Q: What does r2SCAN with HSE06 band edges give for a N substitutional on O in Bi3Ga5O12 (space group Ia-3d)?
A: The emission bandwidth at 300 K for electron capture by a center of charge 0 is 0.55 eV.